Simulation summary

formula  symmetry  case  functional  remark  result
InGaSn2  P4/mmm  Tl substituting for In, 1 in 8  DFT (PBEsol)  doubtful: the cells may differ in a second way, such as a distortion that only some of them made, so their differences needn't come from the stated change  density of electronic states g(E) within roughly 0.4 eV on either side of the Fermi level 0.477 states/eV per atom
BaTiRuO6  P312  -  r2SCAN meta-GGA  has imaginary modes  phonon ω_min (imaginary modes negative) -123 cm^-1; highest lattice vibrational frequency 721 cm^-1
NbCo4Al5  P4/mmm  -  r2SCAN meta-GGA  -  density of states at the Fermi level 0.32 per eV per atom
Cs3YSc2Se6  C2/m  -  r2SCAN+rVV10 shifted to the HSE06 gap  -  calculated blueshift of the absorption onset from the bandgap 0.84 eV; direct absorption onset at α = 10 μm⁻¹ 3.25 eV; α_dir(589 nm) 0.00 per μm; limiting efficiency of a 0.5-micrometre-thick solar cell based on the direct absorption spectrum 2.3 %
LiClF2  C2/m  -  r2SCAN meta-GGA  -  atomic volume 13.0 Å³/atom
Ca2Tl8Pb  P4/mmm  XPS Pb 4f signal, reference: lead, in space group 225  r2SCAN meta-GGA  -  binding energy relative to the Fermi level 136.56 eV; BE shift -0.34 eV; initial-state core-level shift -0.31 eV; final-state contribution to the core-level shift -0.03 eV
WAs  P4/nmm  -  DFT (PBEsol)  doubtful: differences from other cells or methods may come from unequal k-meshes, smearings or other settings  C44 77.06 GPa
Cr2O3  Immm  (010) surface, 5.8 Å film  PBEsol+U  not the ground state; doubtful: it includes the strain energy of another functional's geometry  surface energy per unit area 1.43 J m-2
Sr2MgAu3In4  P-4m2  -  r2SCAN meta-GGA  -  atomic volume 25.2 Å³/atom
Nb4CN3  P-3m1  -  HSE06 hybrid DFT  -  calculated bandgap 0.00 eV
Na4BaBi2  R-3m  -  r2SCAN meta-GGA  -  conduction-band effective mass 0.07 m0
LaNiGa6  P4/mmm  -  r2SCAN meta-GGA  -  mean Bader basin volume V_Bader of La 22.5 Å^3; mean Bader basin volume V_Bader of Ni 14.8 Å^3; mean Bader basin volume V_Bader of Ga 17.7 Å^3
Im-3m Mo(110) on Pm-3m MgAu(110)  -  -  r2SCAN+rVV10  -  work of separation per unit area 3.41 J m-2; shortest interatomic distance across the interface 2.79 angstrom; Φ(Mo) − Φ(MgAu) 0.32 eV
YPdAg  Cmcm  spin-paired calculation  r2SCAN meta-GGA  -  density 8.07 g cm⁻³; cohesive energy 4.32 eV per atom; density of states at the Fermi level 0.525 per eV per atom
C14H18O2  P-1  -  r2SCAN+rVV10  -  conduction-band effective mass 8.90 m0
Hf2Ru3Sb2  R3m  at T = 300 K  r2SCAN meta-GGA  -  ω at 50% κph accumulation (100 nm grains) 88 cm^-1; ω at 90% κph accumulation (100 nm grains) 172 cm^-1
NaLiY2Cl8  Cmmm  -  r2SCAN+rVV10  -  energy above the convex hull 30 meV atom⁻¹; cohesive energy 4.31 eV per atom; density 2.62 g cm⁻³
Bi3SbSeTe5  R3m  iodine at the selenium position, 1-in-4 replacement  MACE-MPA-0+D3(BJ) (machine-learned potential)  -  substitutional energy -0.18 eV
KNa2Tl3Br6  C2/m  -  r2SCAN+rVV10  -  Na quadrupolar coupling magnitude 0.686 MHz; frequency of the uppermost Na NQR line 0.361 MHz
C16H20N10O8Zn  P-1  -  r2SCAN+rVV10 shifted to the HSE06 gap  -  refractive index at 589 nm for light polarized at 13° to a 1.49; n at 589 nm along the indicatrix axis 27° from the crystallographic c axis 1.71; real part of the refractive index at 589 nm with the electric field 41° off the b axis 1.85
(11-20)-oriented europium(III) perchlorate surface  P6_3/m  O-terminated, with 2 O, half a layer of Cl2O2, 2 O, Cl, 2 O and Cl beneath  r2SCAN meta-GGA  -  surface energy per unit area 0.13 J m-2
amorphous TiO2  -  bromine in an interstitial position, site average  HSE06 hybrid DFT  this method missed its lab check; a learned potential made the glass  vertical CTL (0 → +1) vs. VBM 0.91 eV; Ec − E_vert(0→+1) 3.33 eV; vertical CTL (0 → -1) vs. VBM 3.61 eV; Ec − E_vert(0→-1) 0.63 eV; vertical CTL (-1 → 0) vs. VBM 0.66 eV; Ec − E_vert(-1→0) 3.59 eV
MnPt9Au2  P4/mmm  (100) plane strained biaxially by -1.5%  PBEsol+DMFT  -  long-time d-shell moment in the paramagnet (maximum over sites) 3.991 Bohr magnetons; largest unscreened (instantaneous) d-shell local moment 4.096 Bohr magnetons
Er2V2O7  Fd-3m  -  r2SCAN+U  -  heat of formation -3.25 eV per atom